{"formula": "IGZO", "sg": "P2/m", "case": "Al-for-Zn substitution adjacent to an In-site vacancy, ordered alloy phase", "xc": "HSE06", "remark": "Al_Zn–v_In can rearrange into a lower defect", "binding energy (energy released on pairing) for Fermi energy at mid-gap [eV]": 0.94, "binding energy (energy released on pairing) for Fermi energy at the conduction band edge [eV]": 0.94}
{"formula": "monoclinic HfO2", "sg": "P21/c", "case": "vacancy of O next to a vacancy of O", "xc": "HSE06", "binding energy (energy released on pairing) for Fermi level at the host's own trapped hole's level [eV]": -0.88, "binding energy (energy released on pairing) for Fermi energy at mid-gap [eV]": -0.88, "binding energy (energy released on pairing) for Fermi energy at the conduction band edge [eV]": 0.48, "binding energy (energy released on pairing) for neutral defects [eV]": 0.07}
{"formula": "monoclinic ZrO2", "sg": "P21/c", "case": "Ta on Zr's site next to a vacancy of O", "xc": "r2SCAN", "binding energy (energy released on pairing) for (Ta_Zr-V_O)⁺³ formed from Ta_Zr⁺¹ + V_O⁺² [eV]": -0.32, "binding energy (energy released on pairing) for (Ta_Zr-V_O)⁺² formed from Ta_Zr⁺¹ + V_O⁺¹ [eV]": -0.07, "binding energy (energy released on pairing) for (Ta_Zr-V_O)⁺¹ formed from Ta_Zr⁺¹ + V_O⁰ [eV]": 0.34, "binding energy (energy released on pairing) for (Ta_Zr-V_O)⁰ formed from Ta_Zr⁰ + V_O⁰ [eV]": 0.57, "binding energy (energy released on pairing) for (Ta_Zr-V_O)⁻¹ formed from Ta_Zr⁰ + V_O⁻¹ [eV]": 0.66}
{"formula": "corundum (alumina)", "case": "Si-for-Al substitution adjacent to an Al-site vacancy", "xc": "HSE06", "remark": "Si_Al–v_Al can rearrange into a lower defect; v_Al can rearrange into a lower defect", "binding energy (energy released on pairing) for (Si_Al-V_Al)⁺¹ formed from Si_Al⁺¹ + V_Al⁰ [eV]": 0.73, "binding energy (energy released on pairing) for (Si_Al-V_Al)⁰ formed from Si_Al⁺¹ + V_Al⁻¹ [eV]": 1.06, "binding energy (energy released on pairing) for (Si_Al-V_Al)⁻¹ formed from Si_Al⁺¹ + V_Al⁻² [eV]": 1.37, "binding energy (energy released on pairing) for (Si_Al-V_Al)⁻² formed from Si_Al⁺¹ + V_Al⁻³ [eV]": 1.62}
{"formula": "A-lanthanum oxide", "case": "Ge-for-La substitution adjacent to a Zr-for-La substitution", "xc": "HSE06", "remark": "the host may rearrange around Ge_La–Zr_La(+3)", "binding energy (energy released on pairing) for (Ge_La-Zr_La)⁺³ formed from Ge_La⁺¹ + Zr_La⁺¹ + h⁺ [eV]": 0.42}